- tetragonal Tl$_2$CuF$_4$ (I4/mmm): r²SCAN shifted to the HSE06 gap n$_{⊥c}$ (λ = 589 nm) 1.81, refractive index n$_c$ at 589 nm 1.80
- monoclinic La$_2$Y$_2$Ru (C2/m): r2SCAN d$_{NN}$(La–Ru) 2.68 angstrom, d$_{NN}$(Y–Ru) 2.78 angstrom
- Nb6NiRh (Pm-3): r²SCAN+DMFT at 600 K with a fixed double counting, paramagnetic DMFT bandgap E$_g$ in the PM phase 0.0 eV, ratio of the DMFT effective mass to the band mass 1.16, electronic specific heat coefficient γ per formula unit from dynamical mean-field theory 12.2 mJ/(mol K²), largest DMFT instantaneous on-site magnetic moment (z component) 1.72 μ_B, largest long-lived local moment along one axis in paramagnetic DMFT 0.10 μ_B
- trigonal K$_2$LiIrH$_6$ (P$\bar{3}$m1): r2SCAN principal EFG component V$_{zz}$ at the K site 2.65 ×10²¹ V/m², asymmetry parameter of the electric field gradient at K 0.00, K quadrupolar coupling constant C$_Q$ (absolute value) 3.87 MHz, max. NQR freq. (K) 1.94 MHz, principal EFG component V$_{zz}$ at the Li site -0.32 ×10²¹ V/m², asymmetry parameter of the electric field gradient at Li 0.00
- rock salt lead monoselenide (Fm$\bar{3}$m), point defect N$_\text{Se}$, on 1 of 16 sublattice sites: LDA (remark: doubtful: it includes the strain energy of another functional's geometry) energy of substitution 3.22 eV
- tetragonal CdBeTe$_2$ (I$\bar{4}$2d): r²SCAN+rVV10 elastic constant C$_{11}$ 76.0 GPa, elastic constant C$_{12}$ 40.7 GPa, elastic constant C$_{13}$ 39.9 GPa, elastic constant C$_{33}$ 66.1 GPa, elastic constant C$_{44}$ 31.8 GPa, elastic constant C$_{66}$ 32.3 GPa
- hexagonal Hf$_3$Zr$_3$NiSb$_2$ (P$\bar{6}$2m): mBEEF (remark: doubtful: it includes the strain energy of another functional's geometry) ΔH$_f$ -0.65 eV/atom
- AgAu5Al4 (Immm): r2SCAN average interband ε₂ between 800 and 2500 nm 47
- tetragonal AgIn$_2$PS$_2$ (I$\bar{4}$m2): PBEsol+D3(BJ) V/N 23.7 Å^3/atom
- triclinic CNS$_2$F$_5$ (P$\bar{1}$): r²SCAN+rVV10 theoretical band-gap energy 3.53 eV
- hexagonal Au$_2$InSn (P$\bar{6}$m2), 1:1 superlattice: MS0 DOS within ~0.4 eV of E$_F$ 0.314 states/eV per atom
- orthorhombic FeRh$_2$Al$_8$ (Immm): r2SCAN bulk modulus 136 GPa